PrPtSn (space group No. 189) was studied in r²SCAN, where its electronic DOS at the Fermi energy equals 0.29 per eV per atom. Pd2Cu3Au (space group No. 65) was studied in r²SCAN (remark: metallic, and in good metals electrons carry most of the heat), where its bulk-to-shear modulus ratio equals 3.57, its v_l equals 4.36 km s⁻¹, its transverse acoustic velocity equals 1.97 km s⁻¹, its average sound velocity equals 2.22 km s⁻¹, its θ_D equals 277 K and its lower limit of lattice thermal conductivity equals 0.81 W/m·K. Sn6TeSe2S3 (space group No. 12) was studied in r²SCAN+rVV10, where its bulk modulus B_0 equals 39 GPa. Er6CoBr10 (space group No. 2) (at 600 K) was studied in r²SCAN+rVV10, where its frequency at 50% cumulative lattice thermal conductivity equals 23 cm⁻¹ and its frequency at 90% cumulative lattice thermal conductivity equals 62 cm⁻¹.